[HSE06 with spin-orbit coupling] CdGa₆GeAs₈ [F4̄3m, cubic]: SOC-included electronic gap at the HSE06 level = 0.00 eV, E_inv (HSE06, negative for inverted bands) = -0.31 eV
[HSE06 with spin-orbit coupling] Tl₂Hg₅Te₈ [I4̄m2, tetragonal]: SOC-included electronic gap at the HSE06 level = 0.00 eV, topologically nontrivial band gap calculated with HSE06 = 0.00 eV